Calculated properties

According to r2SCAN+rVV10, Sr2MnO3F [P4/nmm] has a total spin moment of 0.00 μB/formula unit.
According to optB86b-vdW, tetragonal Co₂NiSn [P4/mmm] (remark: another spin order may be lower) has a total spin moment of 2.11 μB/formula unit.
According to N12, tetragonal Sc₄Co₃Cu [P4/mmm] has a total spin moment of 0.13 μB/formula unit.
According to HSE12, Ba4LaNd3N4 [I4mm] (remark: another spin order may be lower) has a total spin moment of 9.11 μB/formula unit.
According to r2SCAN, orthorhombic TaFeAs [Pnma] has a total spin moment of 0.00 μB/formula unit.
At the r2SCAN level, Gd3Nb4O3 [Pm] (remark: the magnetic order is undecided) shows a total spin moment of 3.8 μB/formula unit.
According to mBEEF, tetragonal NbCrC₂ [P4/mmm] (remark: another spin order may be lower) has a total spin moment of 2.53 μB/formula unit.
According to r2SCAN, HoNbO4 [P2/c] (remark: 4f moments left out) has a total spin moment of 0.00 μB/formula unit.